Simulation summary

LiScSn (F-43m), temperature: 300, grain: 50 | Boltzmann equation in PET-MAD, on a structure that the potential relaxed and DFT didn't | orientationally averaged κ_ph at T = 300 K from the BTE with MLIP force constants 36.66 W/m·K | highest principal lattice thermal conductivity at 300 K from the Peierls–Boltzmann equation with a machine-learned force field 36.66 W/m·K | smallest principal value of the MLIP-based BTE lattice thermal conductivity tensor at 300 K 36.66 W/m·K | lattice thermal conductivity anisotropy ratio κ_max/κ_min at 300 K (BTE, machine-learned potential) 1.00 | Tr(κ_L)/3 of the isotope-pure crystal at 300 K from the phonon Boltzmann equation with an ML interatomic potential 38.43 W/m·K | avg. phonon linewidth/frequency (300 K, BTE, ML potential) 1.01 %
KNiAlP2O8 (R3), temperature: 300 | Boltzmann equation in PET-OMat, on a structure that the potential relaxed and DFT didn't | orientationally averaged κ_ph at T = 300 K from the BTE with MLIP force constants 1.76 W/m·K | highest principal lattice thermal conductivity at 300 K from the Peierls–Boltzmann equation with a machine-learned force field 2.43 W/m·K | smallest principal value of the MLIP-based BTE lattice thermal conductivity tensor at 300 K 0.42 W/m·K | lattice thermal conductivity anisotropy ratio κ_max/κ_min at 300 K (BTE, machine-learned potential) 5.73 | Tr(κ_L)/3 of the isotope-pure crystal at 300 K from the phonon Boltzmann equation with an ML interatomic potential 1.77 W/m·K | avg. phonon linewidth/frequency (300 K, BTE, ML potential) 3.62 %